r²SCAN gives the barium iridium oxide Ba2IrO6 [P6_3mc] a vibrational entropy (50 K) of 31.5 J/(mol K), a vibrational entropy (100 K) of 85.5 J/(mol K), a vibrational entropy (200 K) of 172.8 J/(mol K), a vibrational entropy (298 K) of 239.4 J/(mol K), a vibrational entropy (600 K) of 378.9 J/(mol K) and a vibrational entropy (1000 K) of 488.7 J/(mol K).
r²SCAN predicts that AlB2GaO6 [R-3] has a vibrational entropy (50 K) of 2 J/(mol K), a vibrational entropy (100 K) of 13 J/(mol K), a vibrational entropy (200 K) of 58 J/(mol K), a vibrational entropy (298 K) of 107 J/(mol K), a vibrational entropy (600 K) of 231 J/(mol K) and a vibrational entropy (1000 K) of 343 J/(mol K).
r²SCAN gives the dysprosium tin sulfide Dy2SnS5 [Pbam] a vibrational entropy (50 K) of 24.0 J/(mol K), a vibrational entropy (100 K) of 78.4 J/(mol K), a vibrational entropy (200 K) of 176.0 J/(mol K), a vibrational entropy (298 K) of 246.4 J/(mol K), a vibrational entropy (600 K) of 379.2 J/(mol K) and a vibrational entropy (1000 K) of 480.0 J/(mol K).
r²SCAN predicts that B6Ba2O12Pb [R-3c] has a vibrational entropy (50 K) of 50 J/(mol K), a vibrational entropy (100 K) of 141 J/(mol K), a vibrational entropy (200 K) of 288 J/(mol K), a vibrational entropy (298 K) of 403 J/(mol K), a vibrational entropy (600 K) of 666 J/(mol K) and a vibrational entropy (1000 K) of 901 J/(mol K).